TbPd2Ge2 [I4/mmm] by PBEsol, harmonic, at constant volume -> harmonic Cv(298 K) from PBEsol 119.0 J/(mol K)
Ta2WRu [Fm-3m] by PBEsol, harmonic, at constant volume -> harmonic Cv(298 K) from PBEsol 94.4 J/(mol K)
B2 PdAl by PBEsol, harmonic, at constant volume -> harmonic Cv(298 K) from PBEsol 46.2 J/(mol K)
LuAuSi [P-6m2], element: Au by PBEsol, harmonic, at constant volume -> harmonic Cv(298 K) from PBEsol 70.2 J/(mol K)
Li4BaTe3 [P4/mmm], element: Ba by PBEsol, harmonic, at constant volume -> harmonic Cv(298 K) from PBEsol 182.4 J/(mol K)
La4O2N2Se [R3m] by PBEsol, harmonic, at constant volume -> harmonic Cv(298 K) from PBEsol 200.7 J/(mol K)
HfTiRu2 [P4/mmm] by PBEsol, harmonic, at constant volume -> harmonic Cv(298 K) from PBEsol 93.2 J/(mol K)
Li2Ag5In [I4/mmm] by PBEsol, harmonic, at constant volume -> harmonic Cv(298 K) from PBEsol 187.2 J/(mol K)
PrAuSb2 [P4/nmm] by PBEsol, harmonic, at constant volume -> harmonic Cv(298 K) from PBEsol 97.6 J/(mol K)
kyawthuite (BiSbO4) [C2/c] by PBEsol, harmonic, at constant volume -> harmonic Cv(298 K) from PBEsol 117.0 J/(mol K)
Cu3TeS3Cl [R3m] by PBEsol, harmonic, at constant volume -> harmonic Cv(298 K) from PBEsol 184.8 J/(mol K)
RbBeAs [C2/m] by PBEsol, harmonic, at constant volume -> harmonic Cv(298 K) from PBEsol 65.4 J/(mol K)
In4Sb3Te [P-43m] by PBEsol, harmonic, at constant volume -> harmonic Cv(298 K) from PBEsol 194.4 J/(mol K)
SrPrCrO4 [I4mm] by PBEsol, harmonic, at constant volume -> harmonic Cv(298 K) from PBEsol 141.4 J/(mol K)
TbZnSbO [P4/nmm] by PBEsol, harmonic, at constant volume -> harmonic Cv(298 K) from PBEsol 91.2 J/(mol K)
pyrolusite (MnO2) by PBEsol, harmonic -> harmonic Cv(298 K) from PBEsol 52.8 J/(mol K) [lab value: heat capacity = 54.4 J/(mol K) (pyrolusite)]
Zr2CS MAX phase [P63/mmc] by PBEsol, harmonic, at constant volume -> harmonic Cv(298 K) from PBEsol 81.2 J/(mol K)
dolomite-type BaTi(BO3)2 [R-3] by PBEsol, harmonic, at constant volume -> harmonic Cv(298 K) from PBEsol 163 J/(mol K)
TlInPb2 [R-3m] by PBEsol, harmonic, at constant volume -> harmonic Cv(298 K) from PBEsol 99.2 J/(mol K)
PrAg2In [Fm-3m] by PBEsol, harmonic, at constant volume -> harmonic Cv(298 K) from PBEsol 98.0 J/(mol K)
rutile NiF2 [P42/mnm] by PBEsol, harmonic, at constant volume -> harmonic Cv(298 K) from PBEsol 63.3 J/(mol K) [lab value: heat capacity = 64.03 J/(mol K) (298 K)]
LiLaTiO4 [I-4] by PBEsol, harmonic, at constant volume -> harmonic Cv(298 K) from PBEsol 132.3 J/(mol K)
ScAuSi [F-43m], element: Au by PBEsol, harmonic, at constant volume -> harmonic Cv(298 K) from PBEsol 68.4 J/(mol K)
HfAu4 [I4/m], element: Au by PBEsol, harmonic, at constant volume -> harmonic Cv(298 K) from PBEsol 122.0 J/(mol K)
OsSbAs [Pmn21] by PBEsol, harmonic, at constant volume -> harmonic Cv(298 K) from PBEsol 70.2 J/(mol K)
HfAuAl [P63mc] by PBEsol, harmonic, at constant volume -> harmonic Cv(298 K) from PBEsol 69.9 J/(mol K)
Hf3IrAu2Al3 [P-62m], element: Au by PBEsol, harmonic, at constant volume -> harmonic Cv(298 K) from PBEsol 209.7 J/(mol K)